Crystal  Functional  Shortest interatomic distance across the interface [Å]
Ge2Sb2Te5(0001) (P-3m1)/C(111) (Fd-3m)  r2SCAN+rVV10  2.47